formula  space group  case  method  a-axis κ_ph within one 100 nm crystallite [W/m-K]  lattice thermal conductivity along the b axis within a single 100 nm grain [W/m-K]  κ_L ∥ c (within one 100 nm grain) [W/m-K]
ZnBeSe2  Cm  at 600 K  r2SCAN  3.6  5.4  4.0
NiFe2(PO4)2  P21/c, monoclinic  at T = 600 K  r2SCAN+U  2.4  3.2  2.4
LuV2O6  P-1, triclinic  at T = 600 K  r2SCAN+U  2.0  1.9  2.7